When the (001) surface of Ta4SiSe8 (space group F-43m) (10.3 Å film) is calculated with DFT (r2SCAN), the surface ionization energy is 4.49 eV. We ran DSH on C10H12N2O4 (space group P-1) and found that its theoretical direct gap E_g,dir is 7.154 eV. We ran DFT (r2SCAN) on Rb3K3Hg3Te2Se (space group Imm2) (pressurized to 2 GPa) and found that its softest optical mode frequency at q = 0 (negative if unstable) is 14.65 cm^-1, its average electronic part of the relative permittivity is 6.033 and its mean long-wavelength refractive index is 2.456. When Sc6AuP2Se3 (space group C2/m) is calculated with DFT (r2SCAN), the interband ε_2 at 0.5 eV is 54, the interband ε_2 at 0.75 eV is 31, the interband ε_2 at 1 eV is 24, the interband ε_2 at 1.25 eV is 14, the interband ε_2 at 1.5 eV is 8.7 and the interband ε_2 at 2 eV is 6.5. When BaMgTe2 (space group I-42d) is calculated with HSE06+D3, the volume is 34.3 A^3/atom. We ran DFT (r2SCAN) on ZnF3 (space group Pm-3m) and found that its main component V_zz of the EFG tensor at Zn is 0.00 ×10²¹ V/m², its main component V_zz of the EFG tensor at F is 25.3 ×10²¹ V/m² and its electric field gradient asymmetry η at the fluorine nucleus is 0.00. We ran DFT (r2SCAN) on IrPd3Zn4 (space group P4/mmm) and found that its shortest Ir–Zn distance is 2.59 angstrom and its shortest Pd–Zn distance is 2.61 angstrom. We ran DFT (r2SCAN) on LiSbF4 (space group P2_13) and found that its centre of the most intense infrared absorption band is 520 cm^-1, its intensity of the strongest IR band is 480 km/mol, its combined IR intensity of all vibrational modes is 2056 km/mol and its highest polar LO phonon frequency is 646 cm^-1. When TaRh2 (space group P2_1/m) is calculated with hybrid DFT (HSE06), the volume is 14.9 A^3/atom. We ran DFT (r2SCAN) on BaAg10Zn2 (space group Fmmm) and found that its spectral extent of optical hyperbolicity is 0.00 eV and its average interband contribution to Im(ε) in the 800–2500 nm range is 53. When the LiRuO3 (001) surface (space group Pnma) (film thickness 10.0 Å) is calculated with DFT (PBEsol), the theoretical bandgap is 0.00 eV. When CaPd2GeSi (space group P4/nmm) is calculated with DFT (r2SCAN), the lightness in the CIE L*a*b* color space is 86, the a* (CIELAB colour) is -2, the b* coordinate in CIELAB colour space is 12 and the C* is 13.